- Gd5Y11O24 (P1): r²SCAN B/G ratio 2.31, longitudinal acoustic velocity 6.27 km/s, transverse sound velocity 3.29 km/s, mean sound speed 3.68 km/s, Debye temperature θD 442 K, lower limit of lattice thermal conductivity 1.2 W/(m K)
- LaN3W2 (#123): r²SCAN theoretical E_gap 0.00 eV